First-principles data

InCuSe₂ (P-4m2) / PET-OMAD-S (machine-learned potential) / lowest optical phonon frequency at Γ (imaginary shown as negative): 48.68 cm^-1 / average linear thermal expansion coefficient at 300 K: 7.426 ppm/K / Grüneisen parameter at 300 K: 0.814 / heat capacity at 300 K under constant pressure: 96.20 J/(mol K) / 298.15 K entropy: 161.56 J/(mol K) [measured: InCuSe2 (I-42d): linear thermal expansion coefficient 6.6 10⁻⁶/K, standard entropy 163 J/(mol K) (298 K, EMF)]